Task: estimate the HSE (33% exact exchange) defect energies with mass action result for 10^17.65 cm⁻³ Li-doped ZnTe from growth at 680 °C and anion share 1 (remark: in holes, at the solubility limit).
Answer: common logarithm of the doping limit per cubic centimetre 19.15

Task: estimate the HSE (25% exact exchange in Si, 33% in Ge) defect energies with mass action result for Ga-doped Ge with a doping level of 10^20.18 cm⁻³ and a growth temperature of 600 °C (remark: in holes, at the solubility limit).
Answer: common logarithm of the doping limit per cubic centimetre 20.46